Computed values

Crystal, Symmetry, Case, Functional, Theoretical band-gap energy [eV], expt.
trigonal cobalt uranium oxide Co2UO6, P-31m, -, DD-r2SCANH with spin-orbit coupling, 1.70, -
tetragonal Li3BN2 (lithium nitridoborate), I-42d, -, hybrid DFT (HSE06), 4.56, -
ZnTe, F-43m, -, GW (G₀W₀@PBE), 2.28, band gap 2.3 eV (bulk)
Hf4Zr3C3N4, I4mm, -2% uniaxial strain along [100], DFT-PBE, 0.00, -
trigonal LaYO3 (lanthanum yttrium oxide), P3m1, at 6 gigapascals, PBE0, 6.39, -
high-temperature cubic barium sulfate, -, -, hybrid DFT (HSE06), 6.14, -
Hf2TiNbN4, I-4m2, -, r2SCAN+rVV10+SOC, 0.00, -
monoclinic Mn3Zn2Si5N10, Cm, -, DFT (r2SCAN), 1.99, -